First-principles data

r2SCAN+rVV10 run on MnSiTe3 in R-3, #148 finished: field gradient Vzz (Te) = 31.9 ×10²¹ V/m², field gradient's asymmetry (Te) = 0.31
r²SCAN run on ScNi2Ga in P63/mmc finished: electrons per atom (filled shells, Sc 3d) = 1.9, band centre from the Fermi level (filled shells, Sc 3d) = -2.13 eV, electrons per atom (filled shells, Ni 3d) = 8.9, band centre from the Fermi level (filled shells, Ni 3d) = -1.88 eV, electrons per atom (filled shells, Ga 4s) = 1.3, band centre from the Fermi level (filled shells, Ga 4s) = -7.12 eV
r2SCAN with HSE06 band edges run on Ag4HgGe2S7 in Cc, #9, Hg(Ge), site 4a at 0.35 0.33 0.78, in the growth that favours it most (remark: further charges may be stable) finished: formation energy with Fermi level at valence band top (charge 0) = 1.79 eV, formation energy with Fermi level at valence band top (charge -2) = 2.97 eV
r²SCAN run on Y3IrAl3GeSi in P-6, #174 finished: calculated band gap = 0.00 eV
r²SCAN run on LaYNi2P2 in P-3m1, #164 finished: plasma frequency = 3.29 eV, rms Fermi velocity = 4.07 ×10⁵ m/s, resistivity times mean free path = 19.2 ×10⁻¹⁶ Ω m², lowest plasma frequency = 1.85 eV, highest plasma frequency = 3.81 eV, resistivity times mean free path along best axis = 14.7 ×10⁻¹⁶ Ω m²
r2SCAN+rVV10 run on amorphous C35B30N24Si11 at 2.765 g/cm³ (remark: a learned potential made the glass; this method failed its lab check; its conductivities tend to be low) finished: Allen-Feldman thermal conductivity (100 K) = 0.460 W/(m K), Allen-Feldman thermal conductivity (150 K) = 0.811 W/(m K), Allen-Feldman thermal conductivity (200 K) = 1.13 W/(m K), Allen-Feldman thermal conductivity (250 K) = 1.39 W/(m K), Allen-Feldman thermal conductivity (400 K) = 1.90 W/(m K), Allen-Feldman thermal conductivity (500 K) = 2.09 W/(m K)
r2SCAN+rVV10 run on Cs3NbTeS3 in R3m, #160 finished: electron mass (in the ab plane) = 1.6 m_e, electron mass (along c) = 1.0 m_e
r²SCAN run on calcium tetrafluoroborate (Ca(BF4)2) in C2/c, #15 finished: electrons per atom (filled shells, B 2p) = 0.8, band centre from the valence band top (filled shells, B 2p) = -4.05 eV, electrons per atom (filled shells, F 2p) = 5.6, band centre from the valence band top (filled shells, F 2p) = -1.79 eV
r²SCAN run on Zr6FeGa2 in P-62m, #189 finished: electrons per atom (filled shells, Ga 4p) = 2.5, band centre from the Fermi level (filled shells, Ga 4p) = -1.98 eV
r²SCAN run on La6NiGe2 in P-62m, #189 finished: interband ε2 (0.5 eV) = 62, interband ε2 (0.75 eV) = 55, interband ε2 (1 eV) = 50, interband ε2 (1.25 eV) = 36, interband ε2 (1.5 eV) = 26, interband ε2 (2 eV) = 19
r²SCAN run on Fe2CoAl2B2 in Cmmm, #65 finished: states at the Fermi level = 0.27 per eV per atom
r²SCAN run on Ni8Pt6Zn in P-1, #2 finished: magnetisation = 0.49 T, spin polarisation at Fermi level = -61 %
r2SCAN+rVV10 run on amorphous Si0.9B0.1OxNy (N/(N+O) = 0.9) (remark: a learned potential made the glass) finished: harmonic heat capacity (500 K) = 0.976 J/(g K), harmonic heat capacity (600 K) = 1.05 J/(g K)
HSE06 with spin–orbit coupling run on Ba3Zn2As4 in C2/m, #12, p-type transport finished: Seebeck coefficient at 900 K (doping 1e+18 per cm³) = -12 μV/K, Seebeck coefficient at 900 K (doping 1e+19 per cm³) = -7 μV/K, Seebeck coefficient at 900 K (doping 1e+20 per cm³) = 37 μV/K, Seebeck coefficient at 900 K (doping 1e+21 per cm³) = 32 μV/K
r²SCAN run on FeSi-type RuGe(111) slab (remark: may be polar) finished: surface energy = 1.94 J/m2
HSE06 with spin–orbit coupling run on CdZn2S3 in Cc, #9, p-type transport finished: Seebeck coefficient at 600 K (doping 1e+18 per cm³) = 679 μV/K, Seebeck coefficient at 600 K (doping 1e+19 per cm³) = 481 μV/K, Seebeck coefficient at 600 K (doping 1e+20 per cm³) = 288 μV/K, Seebeck coefficient at 600 K (doping 1e+21 per cm³) = 119 μV/K
HSE06 run on ε-iron monosilicide in P213, #198, +1.5% uniaxial strain along [110] finished: density = 6.564 g/cm³, mean distance to the nearest neighbour = 2.245 Å, shortest distance from Fe to its first shell of neighbours = 2.236 Å, longest distance from Fe to its first shell of neighbours = 2.716 Å, mean transverse strain = -0.298 %; vs expt.: unstrained FeSi (P213): density = 6.1 g/cm³ (300 K)
PBEsol+DMFT at 600 K with a fixed double counting, paramagnetic run on Fe5Ge2 in R-3m, #166, double counting: fixed, bands: pbesol, kelvin: 600 finished: paramagnet's gap by DMFT = 0.0 eV, paramagnet's largest lasting local moment along one axis by DMFT = 2.34 μB, largest instantaneous local moment along one axis by DMFT = 2.60 μB
r²SCAN run on YPd5Al2(001) slab in I4/mmm, #139, 2 Pd termination above Al finished: work function = 4.68 eV
r²SCAN run on Hf2Co3Ni4 in Fmmm finished: net magnetic moment = 0.00 μB/atom
r2SCAN+rVV10 run on Mg2Bi in P4/nmm, #129 finished: mean Bader charge (Mg) = 1.33 e, mean Bader charge (Bi) = -2.65 e
r²SCAN run on Ca3AlAs3 in Pnma, #62 finished: net magnetic moment = 0.00 μB/atom
r²SCAN run on SrCu4AsP2 in P4/mmm, #123 finished: bulk modulus = 99 GPa
r2SCAN+rVV10 run on Cs2Sc2ZrTe6 in C2/m, #12 finished: quadrupole coupling size (Sc) = 3.84 MHz, highest NQR line (Sc) = 0.823 MHz, field gradient Vzz (Zr) = -1.38 ×10²¹ V/m², field gradient's asymmetry (Zr) = 0.17, quadrupole coupling size (Zr) = 5.87 MHz, highest NQR line (Zr) = 1.75 MHz